| crystal | space group | method | superconducting transition temperature from isotropic Eliashberg theory [K] |
|---|---|---|---|
| Hf8C3N2 | C2/m | isotropic Eliashberg theory in r2SCAN | 0.1 |
| Y3Pd4 | R-3 | isotropic Eliashberg theory in PBEsol | 0.0 |